Crystal & Space group & Functional & K_0 [GPa] \\
\hline
Au4Ag5In & No. 12 & DFT-PBEsol & 134 \\